Computed values

[r2SCAN+rVV10] Rb2SbBr5 [I4mm]: mean atomic volume = 36.3 Å³ per atom
[PET-OMat-S (machine-learned potential)] wurtzite beryllium selenide, (11-20) in-plane biaxial strain of +3%: mean atomic volume = 18.2 Å³ per atom
[r²SCAN] cubic ZnAuHfMg [F-43m]: mean atomic volume = 17.8 Å³ per atom
[r2SCAN+U+rVV10] KAgCoBr4 [I-4]: mean atomic volume = 31.6 Å³ per atom
[PET-OMat-S (machine-learned potential)] trigonal Ga2MnV3C2 [P3m1]: mean atomic volume = 11.8 Å³ per atom
[r2SCAN+U] tetragonal UCs2SeBr5 [I4mm]: mean atomic volume = 38.3 Å³ per atom
[r²SCAN] monoclinic ZrCu2Te2Se [C2/m]: mean atomic volume = 24.2 Å³ per atom
[GGA-PBEsol] rhombohedral Bi2Cu4Ca [R-3m]: mean atomic volume = 19.0 Å³ per atom